According to r2SCAN+rVV10 and r2SCAN, Sr₂MgAs₂ (Cmc2₁) has an elastic stiffness C44 of 25.9 GPa, an elastic stiffness C55 of 36.9 GPa and an elastic stiffness C66 of 34.8 GPa. At the r2SCAN+rVV10 level, SrCuScTe2Se (Cmcm) shows an elastic stiffness C11 of 105 GPa, an elastic stiffness C12 of 34.0 GPa, an elastic stiffness C13 of 25.7 GPa, an elastic stiffness C22 of 81.8 GPa, an elastic stiffness C23 of 33.6 GPa and an elastic stiffness C33 of 106 GPa. At the DFT-r2SCAN level, Tm₂FeC₄ (Ibam) shows an elastic stiffness C11 of 352 GPa, an elastic stiffness C12 of 150 GPa, an elastic stiffness C13 of 52.6 GPa, an elastic stiffness C22 of 216 GPa, an elastic stiffness C23 of 72.1 GPa and an elastic stiffness C33 of 381 GPa. At the DFT-r2SCAN level, MnPd₉Sn₂ (P4/mmm) shows an elastic stiffness C11 of 202 GPa, an elastic stiffness C12 of 148 GPa, an elastic stiffness C13 of 144 GPa, an elastic stiffness C33 of 202 GPa, an elastic stiffness C44 of 74.0 GPa and an elastic stiffness C66 of 72.6 GPa. At the r2SCAN+rVV10 level, C₅H₁₃KN₂O₉P₂ (P1̄) shows an elastic stiffness C11 of 61.5 GPa, an elastic stiffness C12 of 19.2 GPa, an elastic stiffness C13 of 15.9 GPa, an elastic stiffness C22 of 32.3 GPa, an elastic stiffness C23 of 17.8 GPa and an elastic stiffness C33 of 51.5 GPa. At the DFT-r2SCAN level, SnSbF₅ (Cc) shows an elastic stiffness C46 of 2.0 GPa. At the DFT-r2SCAN level, Zn₃(AsO₄)₂ (zinc orthoarsenate) (P2₁/c) shows an elastic stiffness C46 of -0.5 GPa. At the DFT-r2SCAN level, Zn₂SnSiN₄ (I4̄) shows an elastic stiffness C16 of -1.8 GPa. According to DFT-r2SCAN, RhCuZn₆ (Pmm2) has an elastic stiffness C11 of 237 GPa, an elastic stiffness C12 of 86.3 GPa, an elastic stiffness C13 of 85.9 GPa, an elastic stiffness C22 of 220 GPa, an elastic stiffness C23 of 87.2 GPa and an elastic stiffness C33 of 196 GPa. At the DFT-r2SCAN level, Ba₃Lu₄O₉ (R32) shows an elastic stiffness C11 of 210 GPa, an elastic stiffness C12 of 85.5 GPa, an elastic stiffness C13 of 58.5 GPa, an elastic stiffness C33 of 235 GPa, an elastic stiffness C44 of 45.3 GPa and an elastic stiffness C14 of -6.5 GPa. At the r2SCAN+rVV10 level, Te (Cmmm) (remark: elastically unstable) shows an elastic stiffness C44 of -1.3 GPa, an elastic stiffness C55 of -1.1 GPa and an elastic stiffness C66 of 8.3 GPa. According to DFT-r2SCAN, Ba₂Ga₂Ge₂P (C2/m) has an elastic stiffness C11 of 84.4 GPa, an elastic stiffness C12 of 35.0 GPa, an elastic stiffness C13 of 27.0 GPa, an elastic stiffness C22 of 81.0 GPa, an elastic stiffness C23 of 33.9 GPa and an elastic stiffness C33 of 58.6 GPa. At the r2SCAN+U and HSE06 level, Ca₄MgNi₃Si₈O₂₄ (C2) shows an elastic stiffness C44 of 76.6 GPa, an elastic stiffness C55 of 55.9 GPa, an elastic stiffness C66 of 75.2 GPa, an elastic stiffness C15 of 20.9 GPa, an elastic stiffness C25 of 12.8 GPa and an elastic stiffness C35 of 23.7 GPa. According to r2SCAN+rVV10, ZnTiF6·6H2O (R-3) has an elastic stiffness C15 of -1.2 GPa. At the DFT-r2SCAN level, YAuZn (P6̄2m) shows an elastic stiffness C11 of 132 GPa, an elastic stiffness C12 of 71.6 GPa, an elastic stiffness C13 of 84.9 GPa, an elastic stiffness C33 of 108 GPa and an elastic stiffness C44 of 44.6 GPa. According to DFT-r2SCAN, TaCuZn (I4mm) has an elastic stiffness C11 of 265 GPa, an elastic stiffness C12 of 116 GPa, an elastic stiffness C13 of 132 GPa, an elastic stiffness C33 of 203 GPa, an elastic stiffness C44 of 117 GPa and an elastic stiffness C66 of 51.5 GPa. According to DFT-r2SCAN, Co₃Ir₇ (C2/m) has an elastic stiffness C46 of -0.1 GPa. According to DFT-r2SCAN, Ni6ZnAl8 (R-3) has an elastic stiffness C15 of -6.2 GPa. At the DFT-r2SCAN level, Ba₃Y₂O₆ (Pbam) shows an elastic stiffness C11 of 177 GPa, an elastic stiffness C12 of 57.8 GPa, an elastic stiffness C13 of 46.1 GPa, an elastic stiffness C22 of 108 GPa, an elastic stiffness C23 of 44.3 GPa and an elastic stiffness C33 of 173 GPa. According to r2SCAN+rVV10, C₁₄H₁₆N₈O₄Pt (P1̄) has an elastic stiffness C44 of 4.8 GPa, an elastic stiffness C55 of 6.5 GPa, an elastic stiffness C66 of 5.9 GPa, an elastic stiffness C14 of 0.6 GPa, an elastic stiffness C15 of 0.9 GPa and an elastic stiffness C16 of 0.8 GPa. According to DFT-r2SCAN, Y₂PdGa₆ (Fm3̄m) has an elastic stiffness C11 of 180 GPa, an elastic stiffness C12 of 47.9 GPa and an elastic stiffness C44 of 29.5 GPa. At the r2SCAN+rVV10 level, InIrF₆ (C2/m) shows an elastic stiffness C44 of 10.7 GPa, an elastic stiffness C55 of 87.8 GPa, an elastic stiffness C66 of 8.5 GPa, an elastic stiffness C15 of -23.3 GPa, an elastic stiffness C25 of 20.4 GPa and an elastic stiffness C35 of 11.3 GPa. At the DFT-r2SCAN level, SrMg₄Ga₂ (Cmmm) shows an elastic stiffness C44 of 38.0 GPa, an elastic stiffness C55 of 31.9 GPa and an elastic stiffness C66 of 35.7 GPa. According to r2SCAN+rVV10, MgZnSe₂ (Pna2₁) has an elastic stiffness C44 of 19.1 GPa, an elastic stiffness C55 of 17.9 GPa and an elastic stiffness C66 of 21.2 GPa.